Simulation summary

[r2SCAN meta-GGA] Sr3Ag7Ge4 in C2/m: resistivity times mean free path along worst axis = 45.6 ×10⁻¹⁶ Ω m²
[r2SCAN meta-GGA] Ti-Zn-Ga compound Ti₂ZnGa₅ in Cmmm, orthorhombic: formation energy = -0.33 eV/atom
[r2SCAN+rVV10] C7H10FN3O3S in P-1: electron mass (at 9° from [1−10]) = 7.6 m_e, electron mass (at 24° from [110]) = 33 m_e, electron mass (at 13° from c) = 48 m_e
[MACE-MPA-0 (machine-learned potential)] AgAl₂Se₃I in Cm, monoclinic: formation energy = -0.72 eV/atom
[DFT (PBEsol)] Sn3Pb3S2Se4 in C2, +0.5% biaxial strain in the (010) plane: lowest optical phonon at the zone centre (negative if imaginary) = 21.46 cm⁻¹
[r2SCAN meta-GGA] rubidium hafnium oxide (Rb₂HfO₃) in Cmc2₁, orthorhombic: magnetic moment = 0.00 μB/atom
[r2SCAN meta-GGA] Zr-V-W compound ZrVW in Imma, orthorhombic: electron-phonon coupling constant λ = 0.450, electrons' mean free path at 300 K = 3.322 nm
[r2SCAN meta-GGA] Ag-Au-Ga compound Ag₂AuGa₈ in C2/m, monoclinic: interband ε2 (0.5 eV) = 149, interband ε2 (0.75 eV) = 92, interband ε2 (1 eV) = 76, interband ε2 (1.25 eV) = 55, interband ε2 (1.5 eV) = 40, interband ε2 (2 eV) = 28
[r2SCAN meta-GGA] ordered Sr₀.₅Ca₀.₅GaN in P4mm, tetragonal, at 300 K: cubic forces at classical thermal displacements percent of harmonic = 18, four phonon percent of heat carrying phonons scattering = 23, tunnelling percent of conductivity = 5
[r2SCAN meta-GGA] Ga2Te3 in Cc, neutral Ga vacancy, Ga-rich: formation energy = 2.00 eV
[r2SCAN+U] Lu₂Co(SO₄)₂(TeO₃)₂ in P1̄, triclinic: mean on site force constant (Lu) = 231 N/m, mean on site force constant (Co) = 192 N/m, mean on site force constant (Te) = 490 N/m, mean on site force constant (S) = 1233 N/m, mean on site force constant (O) = 307 N/m
[r2SCAN meta-GGA] ordered CoSb₀.₅As₀.₅ in Pmmn, orthorhombic: resistivity times mean free path along worst axis = 17.8 ×10⁻¹⁶ Ω m²